DFT results

Q: What does r²SCAN give for YMgSe₂ [R3m]?
A: The magnetic moment is 0.24 μB per atom.

Task: estimate the r²SCAN result for MnIr2 [Cm].
Answer: magnetic moment 0.00 μB per atom

Task: estimate the r2SCAN-L result for Mn₂InTaO₆ [R3].
Answer: magnetic moment 0.00 μB per atom

Q: What does HSE06 give for Cr₃Si₂O₈ [Cmce]?
A: The magnetic moment is 0.00 μB per atom.

Task: estimate the BLYP result for Mn₂IrNi₃Ga₂ [P4̄m2].
Answer: magnetic moment 1.01 μB per atom

Q: What does r²SCAN give for Li2Pt [P6/mmm]?
A: The magnetic moment is 0.00 μB per atom.

Q: What does r2SCAN+U give for MoO(PO4) [Fdd2]?
A: The magnetic moment is 0.00 μB per atom.

Task: estimate the HSE06 result for Ir₂CoNi [C2/m].
Answer: magnetic moment 1.08 μB per atom